First-principles data

* Au2BaSi2 (No. 139): DFT-r2SCAN reflection dip wavelength λ_dip 630 nm, reflectance at the dip 42 %
* CoFe3Zr2 (No. 166): DFT-r2SCAN reflection dip wavelength λ_dip 450 nm, reflectance at the dip 51 %
* IrRhSc2 (No. 123): DFT-r2SCAN reflection dip wavelength λ_dip 410 nm, reflectance at the dip 28 %
* Al3AuRu2 (No. 65): DFT-r2SCAN reflection dip wavelength λ_dip 400 nm, reflectance at the dip 39 %